Simulation summary

- trigonal V5Ta [#164]: HSE06 theoretical band gap 0.00 eV